Computed values

| formula | symmetry | theory | L* | redness (a*) | CIE 1976 b* coordinate | colour coordinate C* (CIELAB) |
|---|---|---|---|---|---|---|
| Y₅Cu₂Te | I4/mcm | DFT (r2SCAN) | 76 | -4 | 9 | 10 |